DFT results

compound  space group  system  functional  remark  highest power factor over relaxation time (300 K) [×10¹⁰ W/(m K² s)]  highest power factor over relaxation time (600 K) [×10¹⁰ W/(m K² s)]  highest power factor over relaxation time (900 K) [×10¹⁰ W/(m K² s)]
GaInSr2O5  Cmc2_1  electron transport  HSE06 + SOC  -  2.4  6.6  12
arsenopyrite-type RuSbTe  P21/c  electrons  r2SCAN + SOC  The undoped crystal's own electrons and holes change the coefficient by 10 μV/K or more up to 10¹⁸ per cm³ at 600 K and up to 10¹⁹ at 900 K, and the second set's often at heavier doping and lower temperature too. Those values, of which some even have their sign reversed, hang on the gap, and on giving electrons and holes the same relaxation time. r2SCAN usually makes a gap too narrow. HSE06 gives these bands a gap of 1.05 eV  16  39  54
low-temperature monoclinic BiBaO3  P2_1/c  electron transport  r2SCAN + SOC  The undoped crystal's own electrons and holes change the coefficient by 10 μV/K or more up to 10¹⁸ per cm³ at 300 K, up to 10¹⁹ at 600 K and up to 10²⁰ at 900 K, and the second set's often at heavier doping and lower temperature too. Those values hang on the gap, and on giving electrons and holes the same relaxation time. r2SCAN usually makes a gap too narrow. HSE06 gives these bands a gap of 0.60 eV  6.3  22  41
chalcopyrite GaLiTe2  I-42d  electron transport  HSE06 + SOC  -  16  44  63